With r2SCAN, we obtain for LuNi$_{3}$Si$_{2}$ [P6/mmm] a cell volume V of 80.10 Å³, a number of formula units Z of 1 and a volume per atom of 13.35 Å³. With PBE, we obtain for half-Heusler ZrNiGe [F-43m] a unit cell volume of 206.2 Å³ and a number of atoms in the cell of 12. Calculations on Mn$_{3}$FeTe$_{4}$ [I-42m] with r2SCAN+rVV10 yield a unit cell volume (Z = 2) of 481.3 Å³. With r2SCAN, we obtain for NiP$_{4}$ [P2$_{1}$] a unit cell volume of 164.3 Å³ and a number of atoms in the cell of 10. With r2SCAN, we obtain for Mg3NbO5 [P1] a unit-cell volume of 558.9 Å³ and a number of formula units Z of 6. Calculations on Hf3V4Fe2 [P-1] with r2SCAN yield a cell volume (Z = 2) of 279.4 Å³ and a volume per atom of 15.52 Å³. With r2SCAN, we obtain for HfTaTc [I4mm] a unit cell volume of 105.6 Å³ and a number of atoms in the cell of 6. Calculations on NpPt$_{2}$Si$_{2}$ [P4/nmm] with r2SCAN yield a cell volume (Z = 2) of 175.4 Å³. With r2SCAN, we obtain for orthorhombic perovskite PbRuO$_{3}$ [Pnma] a unit cell volume of 247.6 Å³, a number of formula units Z of 4 and a volume per atom of 12.38 Å³. Calculations on Cs3KV4N8 [P-4m2] with OFR2 yield a cell volume V (16 atoms) of 283.6 Å³ and a volume per atom of 17.73 Å³. Calculations on Ag$_{2}$SiS$_{3}$ [Cmc2$_{1}$] with HSE06 yield a volume of the unit cell of 520.2 Å³ and a number of formula units Z of 4. Calculations on LiY2ZnIn2 [P-6m2] with PBE yield a unit cell volume of 140.5 Å³ and a number of atoms in the cell of 6. Calculations on MnFe5Ni [I4mm] with MEAM (force field) yield a conventional cell volume (14 atoms) of 165.1 Å³. Calculations on Sr$_{3}$As$_{2}$O$_{4}$F$_{4}$ [P2$_{1}$/c] with HSE06 yield a unit cell volume of 446.2 Å³, a number of formula units Z of 2 and a volume per atom of 17.16 Å³. Calculations on Cd$_{3}$Be$_{5}$S$_{4}$Se$_{4}$ [P3m1] with r2SCAN yield a cell volume of 314.5 Å³ and a number of formula units Z of 1. With r2SCAN, we obtain for palladium(II) metaarsenate [P-31m] a cell volume (Z = 1) of 95.22 Å³. With r2SCAN+U, we obtain for PbMnPuO$_{5}$ [C2/c] a conventional cell volume (32 atoms) of 512.0 Å³. Calculations on La$_{2}$SiSb [Cmcm] with r2SCAN yield a unit-cell volume of 500.3 Å³ and a number of formula units Z of 4. Calculations on Ta$_{2}$NbN$_{3}$ [P-6m2] with PET-MAD-S 1.6 (machine-learned potential) yield a unit cell volume of 64.68 Å³ and a number of atoms in the cell of 6. With rVV10, we obtain for Nb4Si3GeSe4 [I-42m] a unit cell volume of 463.0 Å³ and a number of formula units Z of 2. Calculations on HfO2 [P42/nmc] with AM05 yield a cell volume (6 atoms) of 65.31 Å³. With PBEsol, we obtain for CsSrRu$_{4}$As$_{4}$ [P4/mmm] a unit-cell volume of 213.4 Å³, a number of atoms in the cell of 10 and a volume per atom of 21.34 Å³. With r2SCAN, we obtain for Sr$_{2}$PbB$_{3}$P$_{3}$O$_{15}$ [C2] a cell volume (Z = 2) of 561.7 Å³. With r2SCAN+rVV10, we obtain for Pb$_{2}$CdO$_{2}$Cl$_{2}$ [C2/m] a unit cell volume of 299.4 Å³, a number of formula units Z of 2 and a volume per atom of 21.39 Å³. Calculations on AgLaTe2 [R-3m] with optB88-vdW yield a volume of the conventional unit cell (hexagonal axes, 12 atoms) of 376.8 Å³. With r2SCAN, we obtain for YAgSeS [Cmm2] a volume of the unit cell (16 atoms) of 371.2 Å³. With PBEsol, we obtain for SiGe [P3m1] a conventional cell volume (6 atoms) of 128.7 Å³. With MACE-MPA-0 (machine-learned potential), we obtain for CuIn$_{2}$PtO$_{6}$ [R3] a unit cell volume (hexagonal axes) of 361.0 Å³ and a number of atoms in the cell of 30. Calculations on Ni$_{3}$HgBiS$_{2}$ [R-3m] with PBEsol yield a unit cell volume (hexagonal axes) of 345.7 Å³, a number of atoms in the cell of 21 and a volume per atom of 16.46 Å³. Calculations on SrTi$_{2}$As$_{2}$O [P4/mmm] with PBEsol yield a volume of the conventional unit cell (Z = 1) of 110.0 Å³. With MACE-MPA-0 (machine-learned potential), we obtain for ScAlN$_{2}$ [Pmmn] a unit-cell volume of 80.45 Å³ and a number of formula units Z of 2. Calculations on Li2BaMgP2O8 [P-3] with PBE yield a unit-cell volume (Z = 1) of 161.1 Å³.